At the DFT (r2SCAN) level, Sr$_{3}$RhC$_{4}$ [C2/m, #12] shows a Rh 4d electron count per atom (filled states) of 8.6, an occupied Rh 4d band center relative to the Fermi level of -2.46 eV, a C 2p electron count per atom (filled states) of 3.4 and an occupied C 2p band center relative to the Fermi level of -4.94 eV.

At the DFT (r2SCAN) level, BaCa(HPO4)2 [P21/c] shows a Ba 5p electron count per atom (filled states) of 6.0, a DOS-weighted average of E − E$_{VBM}$ over occupied Ba 5p states of -10.16 eV, a H 1s electron count per atom (filled states) of 0.4, a DOS-weighted average of E − E$_{VBM}$ over occupied H 1s states of -7.68 eV, a P 3p electron count per atom (filled states) of 1.1 and a DOS-weighted average of E − E$_{VBM}$ over occupied P 3p states of -4.75 eV.

At the DFT (r2SCAN) level, ScCoRuSn [F$\bar{4}$3m, #216] shows a Sn 5s electron count per atom (filled states) of 1.3, an occupied Sn 5s band center relative to the Fermi level of -8.89 eV, a Sn 5p electron count per atom (filled states) of 2.9 and an occupied Sn 5p band center relative to the Fermi level of -4.13 eV.

According to r²SCAN+rVV10, C$_{12}$H$_{13}$B$_{2}$N [P$\bar{1}$, #2] has a C 2p electron count per atom (filled states) of 2.8, a DOS-weighted average of E − E$_{VBM}$ over occupied C 2p states of -5.06 eV, a H 1s electron count per atom (filled states) of 0.8, a DOS-weighted average of E − E$_{VBM}$ over occupied H 1s states of -5.15 eV, a B 2p electron count per atom (filled states) of 2.4 and a DOS-weighted average of E − E$_{VBM}$ over occupied B 2p states of -3.44 eV.

According to r²SCAN+rVV10, C$_{2}$H$_{12}$BI$_{3}$N$_{2}$ [P2$_{1}$/m, #11] has a C 2p electron count per atom (filled states) of 3.1, a DOS-weighted average of E − E$_{VBM}$ over occupied C 2p states of -5.21 eV, a H 1s electron count per atom (filled states) of 0.6, a DOS-weighted average of E − E$_{VBM}$ over occupied H 1s states of -4.96 eV, a B 2p electron count per atom (filled states) of 2.1 and a DOS-weighted average of E − E$_{VBM}$ over occupied B 2p states of -3.15 eV.

At the r²SCAN+U level, BaLa3Mn4O10 [Cc] shows a Ba 5p electron count per atom (filled states) of 5.9, a DOS-weighted average of E − E$_{VBM}$ over occupied Ba 5p states of -12.44 eV, a La 5d electron count per atom (filled states) of 1.2, a DOS-weighted average of E − E$_{VBM}$ over occupied La 5d states of -4.37 eV, a La 4f electron count per atom (filled states) of 0.2 and a DOS-weighted average of E − E$_{VBM}$ over occupied La 4f states of -3.44 eV.

According to r²SCAN+U+rVV10, Fe$_{2}$AuCl$_{6}$ [C2, #5] has a Fe 3d electron count per atom (filled states) of 6.1, a DOS-weighted average of E − E$_{VBM}$ over occupied Fe 3d states of -4.91 eV, an Au 5d electron count per atom (filled states) of 9.6, a DOS-weighted average of E − E$_{VBM}$ over occupied Au 5d states of -2.01 eV, a Cl 3p electron count per atom (filled states) of 5.5 and a DOS-weighted average of E − E$_{VBM}$ over occupied Cl 3p states of -2.95 eV.

According to DFT (r2SCAN), RbBeAsO4 [Pna21] has a Rb 4p electron count per atom (filled states) of 6.0, a DOS-weighted average of E − E$_{VBM}$ over occupied Rb 4p states of -8.41 eV, an As 4s electron count per atom (filled states) of 0.5, a DOS-weighted average of E − E$_{VBM}$ over occupied As 4s states of -8.50 eV, an As 4p electron count per atom (filled states) of 1.2 and a DOS-weighted average of E − E$_{VBM}$ over occupied As 4p states of -4.70 eV.

At the DFT (r2SCAN) level, Ti2AgAl [P4/mmm] shows a Ti 3d electron count per atom (filled states) of 2.9, an occupied Ti 3d band center relative to the Fermi level of -1.44 eV, an Ag 4d electron count per atom (filled states) of 9.7, an occupied Ag 4d band center relative to the Fermi level of -5.53 eV, an Al 3p electron count per atom (filled states) of 2.7 and an occupied Al 3p band center relative to the Fermi level of -2.73 eV.

According to DFT (r2SCAN), CrCoPt2 [P4/mmm] has a Cr 3d electron count per atom (filled states) of 4.9, an occupied Cr 3d band center relative to the Fermi level of -2.43 eV, a Co 3d electron count per atom (filled states) of 7.6, an occupied Co 3d band center relative to the Fermi level of -2.74 eV, a Pt 5d electron count per atom (filled states) of 9.0 and an occupied Pt 5d band center relative to the Fermi level of -3.99 eV.

According to DFT (r2SCAN), Nb2Ni3Ir3 [Pmmm] has a Nb 4d electron count per atom (filled states) of 4.2, an occupied Nb 4d band center relative to the Fermi level of -3.84 eV, a Ni 3d electron count per atom (filled states) of 8.8, an occupied Ni 3d band center relative to the Fermi level of -2.25 eV, an Ir 5d electron count per atom (filled states) of 8.0 and an occupied Ir 5d band center relative to the Fermi level of -3.65 eV.

At the r²SCAN+rVV10 level, La₇RuCl₁₂ [R3̄] shows a Cl 3p electron count per atom (filled states) of 5.4 and a DOS-weighted average of E − E$_{VBM}$ over occupied Cl 3p states of -5.67 eV.

According to DFT (r2SCAN), SrMoO$_{3}$(HAsO$_{4}$)·H$_{2}$O [C2/c, #15] has an As 4p electron count per atom (filled states) of 1.2, a DOS-weighted average of E − E$_{VBM}$ over occupied As 4p states of -4.90 eV, an O 2p electron count per atom (filled states) of 4.9 and a DOS-weighted average of E − E$_{VBM}$ over occupied O 2p states of -2.46 eV.

According to DFT (r2SCAN), Ba$_{2}$Ag$_{2}$Al [C2/c, #15] has a Ba 5p electron count per atom (filled states) of 6.0, an occupied Ba 5p band center relative to the Fermi level of -14.20 eV, an Ag 4d electron count per atom (filled states) of 9.9, an occupied Ag 4d band center relative to the Fermi level of -4.99 eV, an Al 3p electron count per atom (filled states) of 3.1 and an occupied Al 3p band center relative to the Fermi level of -1.50 eV.

According to r²SCAN+rVV10, RbBi$_{2}$CuBr$_{8}$ [P$\bar{1}$, #2] has a Rb 4p electron count per atom (filled states) of 6.0, a DOS-weighted average of E − E$_{VBM}$ over occupied Rb 4p states of -10.23 eV, a Bi 6s electron count per atom (filled states) of 2.0, a DOS-weighted average of E − E$_{VBM}$ over occupied Bi 6s states of -10.67 eV, a Bi 6p electron count per atom (filled states) of 2.0 and a Cu 3d electron count per atom (filled states) of 9.8.

According to DFT (r2SCAN), Mn$_{2}$RuIr [P4/mmm, #123] has a Mn 3d electron count per atom (filled states) of 5.6, an occupied Mn 3d band center relative to the Fermi level of -2.86 eV, a Ru 4d electron count per atom (filled states) of 7.4, an occupied Ru 4d band center relative to the Fermi level of -2.63 eV, an Ir 5d electron count per atom (filled states) of 8.0 and an occupied Ir 5d band center relative to the Fermi level of -3.32 eV.

At the DFT (r2SCAN) level, ScTiCo$_{2}$Sb$_{2}$ [Pmn2$_{1}$, #31] shows a Sb 5s electron count per atom (filled states) of 1.5, an occupied Sb 5s band center relative to the Fermi level of -9.81 eV, a Sb 5p electron count per atom (filled states) of 3.8 and an occupied Sb 5p band center relative to the Fermi level of -3.28 eV.

According to DFT (r2SCAN), Ca$_{4}$PdAg$_{3}$ [P4/mmm, #123] has a Pd 4d electron count per atom (filled states) of 9.7, an occupied Pd 4d band center relative to the Fermi level of -2.81 eV, an Ag 4d electron count per atom (filled states) of 9.9 and an occupied Ag 4d band center relative to the Fermi level of -5.08 eV.

At the DFT (r2SCAN) level, GdNi$_{2}$Hg [Pmma, #51] shows a Hg 5d electron count per atom (filled states) of 9.9 and an occupied Hg 5d band center relative to the Fermi level of -7.87 eV.

According to DFT (r2SCAN), MnFe3Ir12 [P4/mmm] has a Mn 3d electron count per atom (filled states) of 5.6, an occupied Mn 3d band center relative to the Fermi level of -2.88 eV, a Fe 3d electron count per atom (filled states) of 6.5, an occupied Fe 3d band center relative to the Fermi level of -3.55 eV, an Ir 5d electron count per atom (filled states) of 7.9 and an occupied Ir 5d band center relative to the Fermi level of -3.50 eV.

At the DFT (r2SCAN) level, Rb$_{2}$UHfO$_{6}$ [Fm$\bar{3}$m, #225] shows a Hf 5d electron count per atom (filled states) of 1.7, a DOS-weighted average of E − E$_{VBM}$ over occupied Hf 5d states of -2.64 eV, an O 2p electron count per atom (filled states) of 4.8 and a DOS-weighted average of E − E$_{VBM}$ over occupied O 2p states of -1.70 eV.

At the DFT (r2SCAN) level, La$_{5}$Sn$_{3}$N [C2/m, #12] shows a Sn 5p electron count per atom (filled states) of 3.0, an occupied Sn 5p band center relative to the Fermi level of -1.28 eV, a N 2p electron count per atom (filled states) of 4.0 and an occupied N 2p band center relative to the Fermi level of -2.66 eV.

At the r²SCAN+U level, CaLa$_{3}$Fe$_{4}$O$_{12}$ [Pm, #6] shows a La 5d electron count per atom (filled states) of 1.2, an occupied La 5d band center relative to the Fermi level of -3.32 eV, a La 4f electron count per atom (filled states) of 0.2, an occupied La 4f band center relative to the Fermi level of -2.41 eV, a Fe 3d electron count per atom (filled states) of 5.6 and an occupied Fe 3d band center relative to the Fermi level of -5.92 eV.

At the DFT (r2SCAN) level, La3Ga5NbO14 [C2] shows a La 5d electron count per atom (filled states) of 1.1, a DOS-weighted average of E − E$_{VBM}$ over occupied La 5d states of -5.59 eV, a La 4f electron count per atom (filled states) of 0.2, a DOS-weighted average of E − E$_{VBM}$ over occupied La 4f states of -4.76 eV, a Ga 4s electron count per atom (filled states) of 0.5 and a DOS-weighted average of E − E$_{VBM}$ over occupied Ga 4s states of -8.42 eV.

At the DFT (r2SCAN) level, AgCrSnSe$_{2}$S$_{2}$ [Imm2, #44] shows a Sn 5p electron count per atom (filled states) of 2.0, a Se 4p electron count per atom (filled states) of 4.6, a DOS-weighted average of E − E$_{VBM}$ over occupied Se 4p states of -2.82 eV, a S 3p electron count per atom (filled states) of 4.7 and a DOS-weighted average of E − E$_{VBM}$ over occupied S 3p states of -3.13 eV.

At the r²SCAN+rVV10 level, KP7 [Pbcm] shows a K 3p electron count per atom (filled states) of 6.0, a DOS-weighted average of E − E$_{VBM}$ over occupied K 3p states of -14.38 eV, a P 3p electron count per atom (filled states) of 3.4 and a DOS-weighted average of E − E$_{VBM}$ over occupied P 3p states of -4.01 eV.

According to r²SCAN+rVV10, MnScInSe3 [Cmcm] has a Mn 3d electron count per atom (filled states) of 5.4, a DOS-weighted average of E − E$_{VBM}$ over occupied Mn 3d states of -3.08 eV, a Sc 3d electron count per atom (filled states) of 1.7, an In 5s electron count per atom (filled states) of 1.9, a DOS-weighted average of E − E$_{VBM}$ over occupied In 5s states of -3.32 eV and an In 5p electron count per atom (filled states) of 1.0.

At the DFT (r2SCAN) level, CaCd$_{2}$F$_{6}$ [P4$_{2}$/mnm, #136] shows a Cd 4d electron count per atom (filled states) of 10, a DOS-weighted average of E − E$_{VBM}$ over occupied Cd 4d states of -4.67 eV, a F 2p electron count per atom (filled states) of 5.8 and a DOS-weighted average of E − E$_{VBM}$ over occupied F 2p states of -1.64 eV.

At the DFT (r2SCAN) level, Ba$_{2}$CoPdN [P4/mmm, #123] shows a Ba 5p electron count per atom (filled states) of 6.0, an occupied Ba 5p band center relative to the Fermi level of -13.41 eV, a Co 3d electron count per atom (filled states) of 7.6, an occupied Co 3d band center relative to the Fermi level of -2.01 eV, a Pd 4d electron count per atom (filled states) of 9.7 and an occupied Pd 4d band center relative to the Fermi level of -2.11 eV.

According to DFT (r2SCAN), MnNiPdPt [Pmmm] has a Pt 5d electron count per atom (filled states) of 9.1 and an occupied Pt 5d band center relative to the Fermi level of -3.34 eV.

According to DFT (r2SCAN), Ba$_{6}$Rh$_{2}$PdAg [R3, #146] has an Ag 4d electron count per atom (filled states) of 9.9 and an occupied Ag 4d band center relative to the Fermi level of -5.02 eV.

According to DFT (r2SCAN), SrNi$_{6}$Ga$_{12}$ [R$\bar{3}$m, #166] has a Ni 3d electron count per atom (filled states) of 8.9, an occupied Ni 3d band center relative to the Fermi level of -2.37 eV, a Ga 4s electron count per atom (filled states) of 1.1, an occupied Ga 4s band center relative to the Fermi level of -6.78 eV, a Ga 4p electron count per atom (filled states) of 2.2 and an occupied Ga 4p band center relative to the Fermi level of -4.06 eV.